Simulation summary

According to r²SCAN, UNiSb2 [P4/nmm, tetragonal] has an interband contribution to ε_2 at 3 eV of 13 and an interband contribution to ε_2 at 5 eV of 9.7. According to r²SCAN, NbVMo4 [P4/mmm] has an interband contribution to ε_2 at 0.5 eV of 54, an interband contribution to ε_2 at 0.75 eV of 48, an interband contribution to ε_2 at 1 eV of 42, an interband contribution to ε_2 at 1.25 eV of 40, an interband contribution to ε_2 at 1.5 eV of 32 and an interband contribution to ε_2 at 2 eV of 26. At the r²SCAN level, Zr4Ni7Ge6 [Im-3m] shows an interband contribution to ε_2 at 3 eV of 17 and an interband contribution to ε_2 at 5 eV of 12. At the r²SCAN level, Y2IrGa8 [P4/mmm, tetragonal] shows an interband contribution to ε_2 at 3 eV of 16 and an interband contribution to ε_2 at 5 eV of 8.2. At the r²SCAN level, ordered TiGe0.5Si0.5 [P2_1/m, monoclinic] shows an interband contribution to ε_2 at 3 eV of 11 and an interband contribution to ε_2 at 5 eV of 13. According to r²SCAN, Pt2AlSi [P4mm, tetragonal] has an interband contribution to ε_2 at 3 eV of 18 and an interband contribution to ε_2 at 5 eV of 9.7. According to r²SCAN, Sr2Ca6Pd [Fm-3m, cubic] has an interband contribution to ε_2 at 3 eV of 2.4 and an interband contribution to ε_2 at 5 eV of 2.2. According to r²SCAN, LuPtSn [P-62m, hexagonal] has an interband contribution to ε_2 at 0.5 eV of 8.5, an interband contribution to ε_2 at 0.75 eV of 8.3, an interband contribution to ε_2 at 1 eV of 13, an interband contribution to ε_2 at 1.25 eV of 22, an interband contribution to ε_2 at 1.5 eV of 33 and an interband contribution to ε_2 at 2 eV of 21. According to r²SCAN, La15Mg4In [P4/mmm] has an interband contribution to ε_2 at 0.5 eV of 52, an interband contribution to ε_2 at 0.75 eV of 43, an interband contribution to ε_2 at 1 eV of 46, an interband contribution to ε_2 at 1.25 eV of 41, an interband contribution to ε_2 at 1.5 eV of 36 and an interband contribution to ε_2 at 2 eV of 21. At the r²SCAN level, Pd4BiAs3 [Imm2, orthorhombic] shows an interband contribution to ε_2 at 0.5 eV of 80, an interband contribution to ε_2 at 0.75 eV of 66, an interband contribution to ε_2 at 1 eV of 58, an interband contribution to ε_2 at 1.25 eV of 46, an interband contribution to ε_2 at 1.5 eV of 33 and an interband contribution to ε_2 at 2 eV of 23. According to r²SCAN, Ta3Mo13 [Amm2, orthorhombic] has an interband contribution to ε_2 at 0.5 eV of 50, an interband contribution to ε_2 at 0.75 eV of 29, an interband contribution to ε_2 at 1 eV of 26, an interband contribution to ε_2 at 1.25 eV of 32, an interband contribution to ε_2 at 1.5 eV of 34 and an interband contribution to ε_2 at 2 eV of 29. According to r²SCAN, Sr2PtCu3Ga4 [P-4m2, tetragonal] has an interband contribution to ε_2 at 3 eV of 4.9 and an interband contribution to ε_2 at 5 eV of 6.9. According to r²SCAN, Hf3RhIr2Al3 [P-62m, hexagonal] has an interband contribution to ε_2 at 0.5 eV of 81, an interband contribution to ε_2 at 0.75 eV of 36, an interband contribution to ε_2 at 1 eV of 18, an interband contribution to ε_2 at 1.25 eV of 14, an interband contribution to ε_2 at 1.5 eV of 13 and an interband contribution to ε_2 at 2 eV of 20. At the r²SCAN level, CuAu5Ga2 [Pbam, orthorhombic] shows an interband contribution to ε_2 at 3 eV of 9.2 and an interband contribution to ε_2 at 5 eV of 5.0. At the r²SCAN level, MoGa5 [P6_322, hexagonal] shows an interband contribution to ε_2 at 0.5 eV of 11, an interband contribution to ε_2 at 0.75 eV of 26, an interband contribution to ε_2 at 1 eV of 34, an interband contribution to ε_2 at 1.25 eV of 45, an interband contribution to ε_2 at 1.5 eV of 35 and an interband contribution to ε_2 at 2 eV of 32. At the r²SCAN level, Ta3VIr4 [P2/m, monoclinic] shows an interband contribution to ε_2 at 3 eV of 27 and an interband contribution to ε_2 at 5 eV of 14. At the r²SCAN level, Ca3Mg5 [Cmmm, orthorhombic] shows an interband contribution to ε_2 at 3 eV of 4.8 and an interband contribution to ε_2 at 5 eV of 2.1. At the r²SCAN level, NiPdIn2 [Fm-3m, cubic] shows an interband contribution to ε_2 at 3 eV of 8.3 and an interband contribution to ε_2 at 5 eV of 7.6. According to r²SCAN, Ti3MoRh2 [P4/mmm, tetragonal] has an interband contribution to ε_2 at 0.5 eV of 76, an interband contribution to ε_2 at 0.75 eV of 56, an interband contribution to ε_2 at 1 eV of 47, an interband contribution to ε_2 at 1.25 eV of 43, an interband contribution to ε_2 at 1.5 eV of 39 and an interband contribution to ε_2 at 2 eV of 27. At the r²SCAN level, Mg2PdGa3 [Pmm2, orthorhombic] shows an interband contribution to ε_2 at 3 eV of 13 and an interband contribution to ε_2 at 5 eV of 4.9. At the r²SCAN+rVV10 level, PbLa3I3 [I4_132, cubic] shows an interband contribution to ε_2 at 0.5 eV of 42, an interband contribution to ε_2 at 0.75 eV of 17, an interband contribution to ε_2 at 1 eV of 5.0, an interband contribution to ε_2 at 1.25 eV of 2.3, an interband contribution to ε_2 at 1.5 eV of 3.0 and an interband contribution to ε_2 at 2 eV of 4.9. At the r²SCAN+rVV10 level, ScAgBi2 [P4/nmm, tetragonal] shows an interband contribution to ε_2 at 3 eV of 15 and an interband contribution to ε_2 at 5 eV of 7.9. At the r²SCAN+U level, Sr2FeZrO6 [Fm-3m, cubic] shows an interband contribution to ε_2 at 3 eV of 0.64 and an interband contribution to ε_2 at 5 eV of 1.6. According to r²SCAN, Cu2Al3 [R-3m, rhombohedral] has an interband contribution to ε_2 at 3 eV of 17 and an interband contribution to ε_2 at 5 eV of 5.6. According to r²SCAN, Ba3Mg7Pt4 [C2/m, monoclinic] has an interband contribution to ε_2 at 3 eV of 7.3 and an interband contribution to ε_2 at 5 eV of 3.5. According to r²SCAN, MgPt6Sn [P4/mmm, tetragonal] has an interband contribution to ε_2 at 3 eV of 14 and an interband contribution to ε_2 at 5 eV of 6.8. According to r²SCAN, La3Ir3Si7 [Amm2, orthorhombic] has an interband contribution to ε_2 at 0.5 eV of 56, an interband contribution to ε_2 at 0.75 eV of 42, an interband contribution to ε_2 at 1 eV of 34, an interband contribution to ε_2 at 1.25 eV of 28, an interband contribution to ε_2 at 1.5 eV of 26 and an interband contribution to ε_2 at 2 eV of 17. At the r²SCAN level, Hf2Pd3Cu [P4mm, tetragonal] shows an interband contribution to ε_2 at 0.5 eV of 58, an interband contribution to ε_2 at 0.75 eV of 27, an interband contribution to ε_2 at 1 eV of 24, an interband contribution to ε_2 at 1.25 eV of 13, an interband contribution to ε_2 at 1.5 eV of 7.3 and an interband contribution to ε_2 at 2 eV of 6.8. At the r²SCAN level, hexagonal Fe3Sn shows an interband contribution to ε_2 at 0.5 eV of 65, an interband contribution to ε_2 at 0.75 eV of 41, an interband contribution to ε_2 at 1 eV of 25, an interband contribution to ε_2 at 1.25 eV of 18, an interband contribution to ε_2 at 1.5 eV of 16 and an interband contribution to ε_2 at 2 eV of 17. At the r²SCAN level, CaYMg14 [P-6m2, hexagonal] shows an interband contribution to ε_2 at 3 eV of 4.5 and an interband contribution to ε_2 at 5 eV of 1.6. At the r²SCAN level, Ca2YZn [P4mm] shows an interband contribution to ε_2 at 0.5 eV of 74, an interband contribution to ε_2 at 0.75 eV of 62, an interband contribution to ε_2 at 1 eV of 41, an interband contribution to ε_2 at 1.25 eV of 21, an interband contribution to ε_2 at 1.5 eV of 16 and an interband contribution to ε_2 at 2 eV of 9.5. At the r²SCAN level, Pd2Cu2Al3 [R-3m, rhombohedral] shows an interband contribution to ε_2 at 3 eV of 12 and an interband contribution to ε_2 at 5 eV of 6.8.